{"formula": "AlB2-type ZrB2", "sg": "P6/mmm", "xc": "r2SCAN meta-GGA", "resistivity ρ at 300 K [uOhm cm]": 5.2, "experiment": "resistivity = 9.2 μΩ cm (hexagonal)"}
{"formula": "Cu1 Ti1 W1", "sg": "P4/nmm", "xc": "r2SCAN meta-GGA", "resistivity ρ at 300 K [uOhm cm]": 14.0}
{"formula": "Mo1 Nb3", "sg": "Cmcm", "xc": "GGA-PBEsol", "resistivity ρ at 300 K [uOhm cm]": 12.9}
{"formula": "Co1 Pd7", "sg": "Fm-3m", "xc": "GGA-PBEsol", "resistivity ρ at 300 K [uOhm cm]": 5.6}
{"formula": "Hf2 O1 Zr2", "sg": "P4/mmm", "xc": "GGA-PBEsol", "resistivity ρ at 300 K [uOhm cm]": 18.4}
{"formula": "Mg1 Zr2", "sg": "I4/mmm", "xc": "GGA-PBEsol", "resistivity ρ at 300 K [uOhm cm]": 26.8}
{"formula": "Sc2C", "sg": "Pnnm", "xc": "GGA-PBEsol", "remark": "doubtful", "resistivity ρ at 300 K [uOhm cm]": 160.4}
{"formula": "Mg2Pt", "sg": "I4/mcm", "xc": "r2SCAN meta-GGA", "resistivity ρ at 300 K [uOhm cm]": 9.9}
{"formula": "Nb2 Ta1 W5", "sg": "I4/mmm", "xc": "GGA-PBEsol", "resistivity ρ at 300 K [uOhm cm]": 3.7}
{"formula": "Al3 Ru1", "sg": "Pmmn", "xc": "GGA-PBEsol", "resistivity ρ at 300 K [uOhm cm]": 16.1}
{"formula": "Mn2 Pt1 Ti3", "sg": "P4/mmm", "xc": "PBEsol with spin–orbit coupling", "resistivity ρ at 300 K [uOhm cm]": 23.0}
{"formula": "Au2 Ca1 Mg1 Si1", "sg": "I-4m2", "case": "keeping the CaMgAu2Al lattice", "xc": "r2SCAN meta-GGA", "resistivity ρ at 300 K [uOhm cm]": 33.7}
{"formula": "Al9 Mo1 Rh1 W1", "sg": "P312", "xc": "r2SCAN meta-GGA", "resistivity ρ at 300 K [uOhm cm]": 44.6}
{"formula": "La1 Rh2 Si2", "sg": "I4/mmm", "xc": "r2SCAN meta-GGA", "resistivity ρ at 300 K [uOhm cm]": 24.0}
{"formula": "Ru1 Si1 Tb1", "sg": "Pnma", "xc": "r2SCAN meta-GGA", "resistivity ρ at 300 K [uOhm cm]": 76.0}
{"formula": "D022 VNi3", "sg": "I4/mmm", "xc": "GGA-PBEsol", "resistivity ρ at 300 K [uOhm cm]": 13.9}
{"formula": "TmRuGa3", "sg": "Pm-3m", "xc": "r2SCAN meta-GGA", "resistivity ρ at 300 K [uOhm cm]": 32.0}
{"formula": "Ag2 Ca6 Rh1", "sg": "P-62m", "xc": "r2SCAN meta-GGA", "resistivity ρ at 300 K [uOhm cm]": 25.0}
{"formula": "C1 Cd2 Th3", "sg": "Cmmm", "xc": "r2SCAN meta-GGA", "resistivity ρ at 300 K [uOhm cm]": 54.1}
{"formula": "Ca2PdRh", "sg": "Fm-3m", "case": "on the lattice of Ca2PdAu", "xc": "GGA-PBEsol", "resistivity ρ at 300 K [uOhm cm]": 6.2}
{"formula": "ordered TiGe1.5Si0.5", "sg": "C2221", "xc": "r2SCAN meta-GGA", "resistivity ρ at 300 K [uOhm cm]": 14.0}
{"formula": "titanium monosilicide (TiSi)", "sg": "Cmcm", "xc": "r2SCAN meta-GGA", "resistivity ρ at 300 K [uOhm cm]": 16.5, "experiment": "TiSi (orthorhombic, Pnma): resistivity = 63 μΩ cm"}
{"formula": "SrMg2Au", "sg": "Cmcm", "xc": "PBEsol with spin–orbit coupling", "resistivity ρ at 300 K [uOhm cm]": 25.0}
{"formula": "Al2 Ti1", "sg": "Cmcm", "case": "keeping the MoAl2 lattice", "xc": "GGA-PBEsol", "resistivity ρ at 300 K [uOhm cm]": 21.7}